r2SCAN+rVV10 and r2SCAN run on Sr2ZnSbP (space group Cmc21) finished: electron Frohlich coupling = 0.993, electron polaron binding = 25 meV, electron polaron mass = 0.68 m_e, hole Frohlich coupling = 0.691, hole polaron binding = 17 meV, hole polaron mass = 0.26 m_e
r2SCAN+rVV10 and r2SCAN run on Ga2BaSe4 (space group I422) finished: electron Frohlich coupling = 1.17, electron polaron binding = 26 meV, electron polaron mass = 0.44 m_e, hole Frohlich coupling = 2.12, hole polaron binding = 47 meV
DFT (r2SCAN) run on sulvanite NbCu3S4 finished: electron Frohlich coupling = 0.143, electron polaron binding = 7.4 meV, electron polaron mass = 1.3 m_e, hole Frohlich coupling = 0.123, hole polaron binding = 6.4 meV, hole polaron mass = 0.95 m_e
DFT (r2SCAN) run on Pd2Sc2O7 (space group Fd-3m) finished: electron Frohlich coupling = 1.24, electron polaron binding = 62 meV, electron polaron mass = 1.3 m_e, hole Frohlich coupling = 1.78, hole polaron binding = 90 meV, hole polaron mass = 2.9 m_e
DFT (r2SCAN) run on pyrochlore Sn2Tb2O7 finished: electron Frohlich coupling = 1.78, electron polaron binding = 108 meV, electron polaron mass = 0.49 m_e, hole Frohlich coupling = 3.82, hole polaron binding = 240 meV, hole polaron mass = 4.8 m_e
DFT (r2SCAN) run on Sc2VO8As (space group I-4m2) finished: electron Frohlich coupling = 3.24, electron polaron binding = 246 meV, electron polaron mass = 3.8 m_e, hole Frohlich coupling = 4.67, hole polaron binding = 363 meV, mean longitudinal polar phonon = 73 meV
DFT (r2SCAN) run on ZrBaO3 (space group I4/mcm) finished: electron Frohlich coupling = 2.29, electron polaron binding = 164 meV, electron polaron mass = 0.91 m_e, hole Frohlich coupling = 4.13, hole polaron binding = 305 meV, hole polaron mass = 5.1 m_e
r2SCAN+rVV10 and r2SCAN run on ordered In0.875Al0.125P (space group F-43m) finished: electron Frohlich coupling = 0.146, electron polaron binding = 6.3 meV, electron polaron mass = 0.11 m_e, hole Frohlich coupling = 0.335, hole polaron binding = 15 meV, hole polaron mass = 0.61 m_e
DFT (r2SCAN) run on Pr3WO6(BO3) (space group P63) finished: electron Frohlich coupling = 4.75, electron polaron binding = 328 meV, electron polaron mass = 13 m_e, mean longitudinal polar phonon = 64 meV
DFT (r2SCAN) run on B-type AlP3O9 (space group P21/c) finished: electron Frohlich coupling = 2.05, electron polaron binding = 200 meV, electron polaron mass = 0.85 m_e, mean longitudinal polar phonon = 95 meV
DFT (r2SCAN) run on Cu2Sr4O7 (space group P21/c) finished: electron Frohlich coupling = 2.69, electron polaron binding = 123 meV, electron polaron mass = 5.8 m_e, hole Frohlich coupling = 1.84, hole polaron binding = 86 meV, hole polaron mass = 2.0 m_e
r2SCAN+rVV10 and r2SCAN run on As2Te2S (space group R-3m) finished: electron Frohlich coupling = 0.254, electron polaron binding = 5.7 meV, electron polaron mass = 0.11 m_e, mean longitudinal polar phonon = 23 meV
DFT (r2SCAN) run on ScLa3O6 (space group R-3) finished: electron Frohlich coupling = 2.29, electron polaron binding = 162 meV, electron polaron mass = 1.2 m_e, mean longitudinal polar phonon = 69 meV
DFT (r2SCAN) run on MgAgAs-type PtTiGe finished: electron Frohlich coupling = 0.209, electron polaron binding = 6.7 meV, electron polaron mass = 0.61 m_e, hole Frohlich coupling = 0.296, hole polaron binding = 9.5 meV, hole polaron mass = 1.2 m_e
DFT (r2SCAN) run on Lu6BaGe7O24 (space group P21/m) finished: electron Frohlich coupling = 2.15, electron polaron binding = 124 meV, electron polaron mass = 0.64 m_e, mean longitudinal polar phonon = 56 meV
DFT (r2SCAN) run on Tm(HCO2)3 (space group R3m) finished: electron Frohlich coupling = 4.01, electron polaron binding = 210 meV, electron polaron mass = 3.3 m_e, hole Frohlich coupling = 6.68, mean longitudinal polar phonon = 50 meV